Simulation summary

When cubic YPd3(110) grown on tetragonal NbP(101) is calculated with r²SCAN+rVV10, the work of separation per unit area is 3.22 J/m2, the shortest interatomic distance across the interface is 2.20 Å and the contact potential is -0.02 eV.
When orthorhombic IrGe(011) grown on orthorhombic Rh2O3(010) is calculated with r²SCAN+rVV10 (remark: this method failed a lab check: work of separation), the work of separation per unit area is 2.70 J/m2.
When SiO2(001) (I-42d) grown on rhombohedral CdCN2(01-12) is calculated with r²SCAN+rVV10, the work of separation per unit area is 1.69 J/m2, the shortest interatomic distance across the interface is 1.74 Å and the interface dipole is 3.12 eV.
When tetragonal Sn(100) grown on orthorhombic Zn2SnO4(001) [spinel (100)] is calculated with r²SCAN+rVV10 (remark: this method failed a lab check: work of separation), the work of separation per unit area is 1.00 J/m2.
When rhombohedral BaNiF6(11-20) grown on tetragonal MgF2(100) is calculated with r²SCAN+rVV10, the work of separation per unit area is 0.39 J/m2, the shortest interatomic distance across the interface is 2.19 Å and the interface dipole is -0.77 eV.
When cubic SnF3(111) grown on cuprite Cu2O(111) is calculated with r²SCAN+rVV10, the work of separation per unit area is 0.655 J/m2, the shortest interatomic distance across the interface is 1.94 Å and the interface dipole is -0.309 eV.
We ran r²SCAN+rVV10 on P63/m Ti3Se4(10-10) on Im-3m W(110) and found that its work of separation per unit area is 2.11 J/m2, its shortest interatomic distance across the interface is 2.54 Å and its contact potential is -0.252 eV.
We ran r²SCAN+rVV10 on orthorhombic Ti6Ge5(110) grown on cubic RuAl(100) and found that its work of separation per unit area is 5.38 J/m2, its shortest interatomic distance across the interface is 2.29 Å and its contact potential is 0.16 eV.
When Fd-3m ZnCr2O4(110) on P-43m Cu3NbSe4(110) is calculated with r²SCAN+rVV10, the work of separation per unit area is 1.32 J/m2, the shortest interatomic distance across the interface is 1.95 Å and the interface dipole is 0.18 eV.
We ran r²SCAN+rVV10 on rhombohedral PdCoO2(0001) grown on hexagonal V2AlC(0001) and found that its work of separation per unit area is 6.60 J/m2, its shortest interatomic distance across the interface is 2.60 Å and its contact potential is -0.53 eV.
We ran r²SCAN+rVV10 on cubic ScPt(110) grown on α-Ga(100) and found that its work of separation per unit area is 2.00 J/m2, its shortest interatomic distance across the interface is 2.51 Å and its contact potential is -0.80 eV.
When bcc Ra(100) grown on cubic CoAl(110) is calculated with r²SCAN+rVV10, the work of separation per unit area is 1.58 J/m2, the shortest interatomic distance across the interface is 2.70 Å and the contact potential is -2.70 eV.
We ran r²SCAN+rVV10 on orthorhombic SrCaGe(001) grown on monoclinic Nb2O5(100) and found that its work of separation per unit area is 1.54 J/m2, its shortest interatomic distance across the interface is 2.28 Å and its interface dipole is -2.46 eV.
When P63mc AlN(0001)A on R-3m B6As(0001) is calculated with r²SCAN+rVV10, the work of separation per unit area is 2.80 J/m2, the shortest interatomic distance across the interface is 1.38 Å and the interface dipole is 0.593 eV.
When orthorhombic BaZnOS(010) grown on trigonal BaMg2As2(0001) is calculated with r²SCAN+rVV10, the work of separation per unit area is 0.59 J/m2, the shortest interatomic distance across the interface is 2.46 Å and the interface dipole is -0.08 eV.
We ran r²SCAN+rVV10 on Fm-3m TaN(100) on Fd-3m Si(100) (remark: this method failed a lab check: work of separation) and found that its work of separation per unit area is 2.12 J/m2.
When Li(110) bonded to RuSi(110) is calculated with r²SCAN+rVV10, the interface separation energy is 2.06 J/m2, the adhesion work (no more than twice the surface energy of the metal) is 1.10 J/m2, the Young's contact angle is 0 ° and the interlayer distance at the interface is 2.21 Å.
We ran r²SCAN+rVV10 on Fm-3m CaSe(100) on P42/nmc ZrO2(001) and found that its work of separation per unit area is 0.49 J/m2, its shortest interatomic distance across the interface is 2.54 Å and its interface dipole is -0.37 eV.
We ran r²SCAN+rVV10 on Fm-3m Ir(100) on I41/amd TiO2(112) (remark: this method failed a lab check: work of separation) and found that its work of separation per unit area is 1.65 J/m2.
When orthorhombic SrSn(010) grown on cubic SrMg(111) is calculated with r²SCAN+rVV10, the work of separation per unit area is 0.83 J/m2, the shortest interatomic distance across the interface is 2.92 Å and the contact potential is -0.98 eV.
We ran r²SCAN+rVV10 on Fm-3m Cs2ZrCl6(111) on P63/mmc Na3P(0001) and found that its work of separation per unit area is 0.283 J/m2, its shortest interatomic distance across the interface is 2.75 Å and its interface dipole is 0.569 eV.
We ran r²SCAN+rVV10 on Fm-3m Al(100) on Pnnm OsAs2(101) (remark: this method failed a lab check: work of separation) and found that its work of separation per unit area is 2.46 J/m2.
When zircon-type NbBO4(110) grown on hexagonal BeO(10-10) is calculated with r²SCAN+rVV10, the work of separation per unit area is 0.60 J/m2, the shortest interatomic distance across the interface is 1.86 Å and the interface dipole is -1.54 eV.
When L10 MnPt(101) grown on TiO2(100) (P42/mnm) is calculated with r²SCAN+rVV10 (remark: this method failed a lab check: work of separation), the work of separation per unit area is 1.35 J/m2.
When R-3m KDyS2(10-11) on I-42d CuGaS2(110) is calculated with r²SCAN+rVV10, the work of separation per unit area is 0.386 J/m2, the shortest interatomic distance across the interface is 2.28 Å and the interface dipole is -1.40 eV.
When orthorhombic Sb2S3(100) grown on tetragonal CuGaSe2(110) is calculated with r²SCAN+rVV10, the work of separation per unit area is 0.282 J/m2, the shortest interatomic distance across the interface is 2.29 Å and the interface dipole is -0.720 eV.
We ran r²SCAN+rVV10 on L12 Ni3Si(110) grown on rhombohedral B6As(10-11) (remark: this method failed a lab check: work of separation) and found that its work of separation per unit area is 3.65 J/m2.
We ran r²SCAN+rVV10 on Fm-3m Rh2P(111) on R32 Ga7Te10(01-12) (remark: this method failed a lab check: work of separation) and found that its work of separation per unit area is 1.46 J/m2.
When F-43m ScPdSb(110) on I-42m Cu2HgGeS4(110) is calculated with r²SCAN+rVV10, the work of separation per unit area is 1.81 J/m2, the shortest interatomic distance across the interface is 2.43 Å and the interface dipole is -1.34 eV.
We ran r²SCAN+rVV10 on Nb(110) bonded to Ni2Si(100) (remark: this method failed its lab check) and found that its interface separation energy is 4.26 J/m2, its adhesion work (no more than twice the surface energy of the metal) is 4.26 J/m2 and its Young's contact angle is 44 °.
When F-43m ZnTe(110) on Pbam PbZrO3(100), fit 2 is calculated with r²SCAN+rVV10, the work of separation per unit area is 0.582 J/m2, the shortest interatomic distance across the interface is 1.99 Å and the interface dipole is 0.639 eV.
We ran r²SCAN+rVV10 on δ-NbN(100) grown on monoclinic TaAs2(20-1) and found that its work of separation per unit area is 1.69 J/m2, its shortest interatomic distance across the interface is 2.55 Å and its contact potential is -1.95 eV.